Simulation summary

Task: estimate the r²SCAN+rVV10 result for LaIr2Si2 in I4/mmm.
Answer: unit cell volume (10 atoms) 174.9 Å³

Q: What does DFT (PBEsol) give for Nb₃CuAu₂Zn₆ in Cmmm?
A: The unit cell volume (24 atoms) is 359.3 Å³.

Task: estimate the DFT (PBEsol) result for MgScInAl in Pmmm.
Answer: unit cell volume (Z = 1) 78.98 Å³

Task: estimate the DFT (PBEsol) result for Ca2Fe2O5 in Pnma.
Answer: unit cell volume (Z = 4) 433.4 Å³

Q: What does DFT-LDA give for rock-salt BaO in Fm-3m?
A: The unit cell volume (Z = 4) is 162.1 Å³.

Q: What does MACE-MPA-0 (machine-learned potential) give for ordered Ba₂AlGeAs₀.₅P₀.₅ in Pm (remark: doubtful: it relaxed to a cell whose proportions differ from the given one's by over 8%)?
A: The unit cell volume (10 atoms) is 334.8 Å³.

Task: estimate the MS-PBEl result for Ti2Pb in Cmcm.
Answer: unit cell volume 229.5 Å³ and number of formula units Z 4

Task: estimate the r²SCAN+SOC result for Ta2PtAl3 in P3m1.
Answer: unit cell volume (Z = 1) 98.48 Å³

Task: estimate the r²SCAN+rVV10 result for Cu₂HgSiTe₄ in Pnma.
Answer: unit cell volume (32 atoms) 885.1 Å³

Task: estimate the PET-OMat-S (machine-learned potential) result for rock-salt ZrN in Fm-3m.
Answer: unit cell volume (Z = 4) 97.08 Å³ and volume per atom 12.14 Å³

Task: estimate the r2SCAN meta-GGA result for LiLuO₂ in C2/m.
Answer: unit cell volume 370.2 Å³ and number of atoms in the cell 32

Q: What does r2SCAN meta-GGA give for LaYO₂ in R-3m?
A: The unit cell volume (hexagonal axes) is 251.2 Å³ and the number of formula units Z is 3.

Task: estimate the PET-OMat-S (machine-learned potential) result for FeGeSi in Ima2.
Answer: unit cell volume (12 atoms) 161.5 Å³ and volume per atom 13.46 Å³

Task: estimate the rigid-ion Morse (force field) result for MgZrO₃ in R-3.
Answer: unit cell volume (hexagonal axes) 358.7 Å³ and number of formula units Z 6

Q: What does DFT (PBEsol) give for BePb2SSe2 in P-3m1?
A: The unit cell volume is 134.3 Å³ and the number of formula units Z is 1.

Q: What does r2SCAN meta-GGA give for Ba₂Mn₂CuGaP₄ in P4₂/nmc?
A: The unit cell volume is 417.2 Å³, the number of formula units Z is 2 and the volume per atom is 20.86 Å³.

Task: estimate the MACE-MPA-0 (machine-learned potential) result for FeSiAs in F-43m.
Answer: unit cell volume 168.2 Å³, number of atoms in the cell 12 and volume per atom 14.02 Å³

Task: estimate the MACE-MPA-0 (machine-learned potential) result for Mg2WGeO6 in R3.
Answer: unit cell volume (hexagonal axes, 30 atoms) 351.0 Å³

Task: estimate the r2SCAN meta-GGA result for LaFe₄Al in Cmmm.
Answer: unit cell volume 196.4 Å³, number of formula units Z 2 and volume per atom 16.37 Å³

Task: estimate the r2SCAN meta-GGA result for CoGaAl in Imma.
Answer: unit cell volume (Z = 8) 342.7 Å³

Q: What does r²SCANh give for K₁₂Ti₁₂TeS₂₉ in C2?
A: The unit cell volume (Z = 2) is 2648 Å³.

Task: estimate the DFT (PBEsol) result for Y₃Ir₂Cu in P4/mmm.
Answer: unit cell volume 118.2 Å³ and number of formula units Z 1

Q: What does PET-OMAD-S (machine-learned potential) give for Sc₂Zn₂Al in P4/mbm?
A: The unit cell volume is 180.3 Å³ and the number of atoms in the cell is 10.

Q: What does r2SCAN meta-GGA give for Sr₆S₅Se in C2/m?
A: The unit cell volume is 674.9 Å³ and the number of formula units Z is 2.

Task: estimate the DFT (PBEsol) result for TlIF₆ in R-3m.
Answer: unit cell volume (hexagonal axes, 24 atoms) 445.7 Å³

Task: estimate the MACE-MPA-0+D3(BJ) (machine-learned potential) result for Sr₂ZrPbO₆ in Pmna.
Answer: unit cell volume 291.5 Å³ and number of atoms in the cell 20

Task: estimate the r²SCAN+rVV10 result for BaPdBi₂ in P4/nmm.
Answer: unit cell volume (Z = 2) 250.3 Å³

Q: What does HISS give for Ti₂MnVPt₄ in Cmmm?
A: The unit cell volume is 241.6 Å³ and the number of atoms in the cell is 16.

Task: estimate the r2SCAN meta-GGA result for ScSnO in P4/nmm.
Answer: unit cell volume 105.1 Å³ and number of atoms in the cell 6

Q: What does HSE06 hybrid DFT give for Y₂Au₂Al in Cmmm?
A: The unit cell volume is 225.3 Å³ and the number of formula units Z is 2.

Q: What does mBEEF give for BaPb₂SnTe₄ in P4/mmm?
A: The unit cell volume is 293.7 Å³ and the number of atoms in the cell is 8.

Q: What does MACE-MPA-0 (machine-learned potential) give for Cu2CdPbTe4 in I-42m?
A: The unit cell volume is 513.3 Å³, the number of atoms in the cell is 16 and the volume per atom is 32.08 Å³.